{"formula": "VSiAs", "sg": "P4/nmm", "xc": "r²SCAN", "energy of formation [eV per atom]": -0.46}
{"formula": "Tl3PaBr7", "sg": "Cm", "xc": "r2SCAN+rVV10", "energy of formation [eV per atom]": -1.27}
{"formula": "Cu4TeSe5", "sg": "I4/m", "xc": "PBEsol", "energy of formation [eV per atom]": -0.02}
{"formula": "Cu3C", "sg": "R-3c", "xc": "MS-B86bl", "energy of formation [eV per atom]": 0.67}
{"formula": "Mn3FeCo2Ni2", "sg": "C222", "xc": "PBEsol", "remark": "doubtful", "energy of formation [eV per atom]": -0.03}
{"formula": "Ca4SnGeTe6", "sg": "C2/m", "xc": "HSE06", "energy of formation [eV per atom]": -1.24}
{"formula": "Ge2ON2", "sg": "Cc", "xc": "r²SCAN", "energy of formation [eV per atom]": -0.62}
{"formula": "CoGaGe2", "sg": "Cmcm", "xc": "r²SCAN", "energy of formation [eV per atom]": 0.07}
{"formula": "LaZr2Al", "sg": "Cmcm", "xc": "r²SCAN", "energy of formation [eV per atom]": -0.18}
{"formula": "BaTa2O6", "sg": "P-31m", "xc": "SevenNet-l3i5 (machine-learned potential)", "energy of formation [eV per atom]": -3.02}
{"formula": "Ru2Ir", "sg": "P-6m2", "xc": "LDA", "remark": "doubtful: it includes the strain energy of another functional's geometry", "energy of formation [eV per atom]": -0.03}
{"formula": "CsRbLi2Zn2O4", "sg": "C222", "xc": "rMS-RPBEl", "energy of formation [eV per atom]": -1.36}
{"formula": "TaNiSi", "sg": "P-62m", "xc": "PBEsol", "energy of formation [eV per atom]": -0.66}
{"formula": "BaSrCaWO6", "sg": "Cm", "xc": "r²SCAN", "energy of formation [eV per atom]": -3.05}
{"formula": "In2CrF5", "sg": "C2/m", "xc": "r2SCAN+U+rVV10", "energy of formation [eV per atom]": -2.41}
{"formula": "La2Pd4Pt2Ga", "sg": "C2/m", "xc": "r²SCAN", "energy of formation [eV per atom]": -0.93}
{"formula": "Sc3BSe6", "sg": "C2/m", "xc": "r2SCAN+rVV10", "energy of formation [eV per atom]": -1.49}
{"formula": "Sr2FeTaO6", "sg": "P21/c", "xc": "r²SCAN", "energy of formation [eV per atom]": -2.94}
{"formula": "Ga3AlPSb3", "sg": "Cm", "xc": "LDA", "remark": "doubtful: it includes the strain energy of another functional's geometry", "energy of formation [eV per atom]": -0.16}
{"formula": "SnGe5S2Se4", "sg": "C2/m", "xc": "MS-PBEl", "remark": "doubtful: it includes the strain energy of another functional's geometry", "energy of formation [eV per atom]": -0.14}
{"formula": "HfTiPt2", "sg": "Amm2", "xc": "r²SCAN", "energy of formation [eV per atom]": -1.08}
{"formula": "HgMg3Te4", "sg": "Amm2", "xc": "r2SCAN+SOC", "remark": "doubtful: it includes the strain energy of another functional's geometry", "energy of formation [eV per atom]": -0.83}
{"formula": "Ru2PtPdNi4", "sg": "Pmm2", "xc": "rMS-RPBEl", "remark": "doubtful: it includes the strain energy of another functional's geometry", "energy of formation [eV per atom]": 0.17}
{"formula": "Cs2Rb5O2Cl3", "sg": "I4/mmm", "xc": "r2SCAN+rVV10", "energy of formation [eV per atom]": -1.70}
{"formula": "Ti3B2", "sg": "Pmn21", "xc": "r²SCAN", "energy of formation [eV per atom]": -0.71}
{"formula": "HgGeSb2", "sg": "I-42d", "xc": "r2SCAN+SOC", "remark": "doubtful: it includes the strain energy of another functional's geometry", "energy of formation [eV per atom]": 0.05}
{"formula": "Ir7Ni", "sg": "Fm-3m", "xc": "r²SCAN", "remark": "doubtful: it includes the strain energy of another functional's geometry", "energy of formation [eV per atom]": 0.02}
{"formula": "Lu3Si5N9O", "sg": "Pbcm", "xc": "HSE06", "energy of formation [eV per atom]": -1.63}
{"formula": "RbTmGeTe3", "sg": "P21/m", "xc": "r2SCAN+rVV10", "energy of formation [eV per atom]": -1.08}
{"formula": "RbNaIn2Br6", "sg": "R3", "xc": "r2SCAN+rVV10", "energy of formation [eV per atom]": -1.27}
{"formula": "Cu3Nb7O19", "sg": "R-3c", "xc": "r2SCAN+U", "energy of formation [eV per atom]": -2.59}
{"formula": "Y6PbGeC2", "sg": "Fm-3m", "xc": "SCAN", "remark": "doubtful: it includes the strain energy of another functional's geometry", "energy of formation [eV per atom]": -0.74}